Simulation summary

LaNi$_{2}$Si$_{3}$ (I4/mmm) | r2SCAN | interband ε2 (0.5 eV) 68 | interband ε2 (0.75 eV) 40 | interband ε2 (1 eV) 27 | interband ε2 (1.25 eV) 18 | interband ε2 (1.5 eV) 17 | interband ε2 (2 eV) 13
Mg$_{3}$Ti$_{4}$(PO$_{4}$)$_{6}$ (P$\bar{1}$) | r2SCAN+U | gap slope with pressure 3.2 meV/GPa | calculated gap slope with log volume -0.37 eV | calculated least direct gap slope with log volume -0.46 eV | log moment slope with log volume 0.12 | hydrostatic bulk modulus 114 GPa
TlCdAlF6 (Imma) | r2SCAN | volume 14.8 Å³ per atom
YZr$_{3}$ (Cmcm) | r2SCAN | reflectance (450 nm) 60 % | reflectance (550 nm) 62 % | reflectance (633 nm) 61 % | reflectance (650 nm) 60 %